Crystal  Space group  Case  Functional  Remark  Result
tetragonal Sr2ScMg3Sn4  P-4m2  -  r²SCAN  -  electron occupation of the 3d subshell per scandium atom 1.8; centroid of the occupied Sc 3d PDOS (EF = 0) -1.79 eV; electron occupation of the 5s subshell per tin atom 1.7; centroid of the occupied Sn 5s PDOS (EF = 0) -7.57 eV; electron occupation of the 5p subshell per tin atom 3.9; centroid of the occupied Sn 5p PDOS (EF = 0) -2.36 eV
cubic Mg3HgSe4  P-43m  lithium substituting for mercury, under the most favorable growth conditions for the defect  r²SCAN+rVV10 with HSE06 band edges  further charges may be stable  E_f(q = +1, EF = E_VBM) 1.27 eV; E_f(q = 0, EF = E_VBM) 1.01 eV; E_f(q = -1, EF = E_VBM) 1.64 eV
Au3Sn2Sb  C2/c  -  r²SCAN  -  shortest Au–Sb bond length 2.75 Å; shortest Au–Sn bond length 2.78 Å
cubic Sr6Sn2NS  Fm-3m  -  r²SCAN+rVV10  -  Vzz at the S nucleus 0.00 ×10²¹ V/m²
hexagonal europium triperchlorate (Eu(ClO4)3)  P63/m  -  r²SCAN shifted to the HSE06 gap  -  calculated absorption edge offset above Eg 0.00 eV; optical absorption edge at 10 μm⁻¹ (direct transitions only) 2.16 eV; maximum theoretical PV efficiency for a 0.5-micrometer-thick absorber (direct absorption only) 19.4 %
monoclinic C3BrN  P21/m  under an applied pressure of 1 GPa  LDA  -  calculated Eg 2.71 eV
Cs3Sc8Zr4O8N8  P321  -  r²SCAN  -  D_calc 5.14 g/cm3; energy above the lowest-energy combination of other phases 40 meV/atom; cohesive energy 6.39 eV atom⁻¹; D(EF) 0.13 per eV per atom
hexagonal Ag2CuNiIn4  P-6m2  (1,1) superlattice  HSE  doubtful: the k-mesh, or the interpolation on it, may be too coarse  D(E) averaged from about 0.4 eV below to about 0.4 eV above EF 0.312 states/eV per atom
trigonal In2Ga6Sn  P-3m1  -  r²SCAN  -  Vzz at the In nucleus 0.56 ×10²¹ V/m²; EFG asymmetry (In) 0.00; In NQCC (absolute value) 10.5 MHz; highest ν_NQR(In) 1.76 MHz; Vzz at the Ga nucleus -1.36 ×10²¹ V/m²; EFG asymmetry (Ga) 0.24
monoclinic Sr3Mg2Bi4  C2/m  -  r²SCAN+rVV10  -  shortest Mg–Bi bond length 2.93 Å; shortest Sr–Bi bond length 3.36 Å
orthorhombic Ca2Co3Ir2B4  Fmmm  -  r²SCAN  -  volume-normalized absorption cross section of a small nanosphere in water (400–700 nm) 18 μm²/μm³; volume-normalized absorption cross section of a small nanosphere in water (700–1350 nm) 4.7 μm²/μm³
RhZn7  Fm-3m  (211) surface  r²SCAN  perhaps lowered by a distortion  γ_surf 1.04 J/m2